First-principles data

Compound  Symmetry  Method  net spin moment [Bohr magnetons per atom]
CoPd4Zn  P4/mmm  PBEsol+SOC  0.45
TaMn4PtC2  Immm  mBEEF  0.68
NaEuP2O7  P21/c  DFT-r2SCAN  0.00
TlCuCdS2  I-4m2  DFT-r2SCAN  0.00
MoReS4  P-6m2  SCAN  0.12
rhombohedral Gd₃InO₆  R-3  DFT-HSE06  0.00
K3V2Cl7  I4/mmm  r²SCAN+U+rVV10  0.00
monoclinic LuCrO₄  C2/c  DFT-r2SCAN  0.17
tetragonal Zr₃Nb₂Sn₃  I4/m  DFT-r2SCAN  0.00
tetragonal Ca₅Au₂Sb  I4/mcm  DFT-r2SCAN  0.05
monoclinic AuNpI₅  C2/c  r²SCAN+rVV10  0.00
monoclinic Cu₃CoCl₂F₆  C2/m  r²SCAN+U  0.00
zinc-blende GaBi  F-43m  r²SCAN+D4  0.00
orthorhombic Sr₄FeNbO₈  Cmmm  r²SCAN+U  0.00
FrMn(SeO4)2  C2/m  r²SCAN+U  0.00
tetragonal Ba₂SrRuS₆  I4/m  optB86b-vdW  0.03
cubic Cu₃VTe₄  P-43m  r²SCANh  0.00
MgMnGa4Se8  P-4  r²SCAN+rVV10  0.00
cubic Co₂₀Zn₃B₆  Fm-3m  DFT-r2SCAN  0.97
β-GdH₂  -  DFT-r2SCAN  0.00
triclinic Bi₃SbO₇  P-1  r²SCAN+rVV10  0.00
monoclinic VMoO₂  Pc  r²SCAN+U+rVV10  0.00
Eu3CrO6  Cmc21  DFT-r2SCAN  2.10
trigonal NaNb₆Te₈  P-3  DFT-r2SCAN  0.00